Calculated properties

| Formula | Symmetry | Method | Result |
|---|---|---|---|
| NbCrW4CN5 | Pm | HSE06 | cell volume per atom 10.1 Å3/atom |
| ZrTiSi4 | Pmma | r2SCAN | length of lattice vector a 3.620 Å; lattice parameter b 3.609 Å; unit-cell edge length c 14.19 Å; calculated density 4.503 g cm⁻³; mean NN distance 2.531 Å; shortest interatomic distance 2.365 Å |
| LaAmCl6 | P-6 | r2SCAN+rVV10 | net spin moment 0.75 Bohr magnetons per atom |
| YBiNi2O6 | R3 | r2SCAN+U and HSE06 | static dielectric constant κ 12.5 |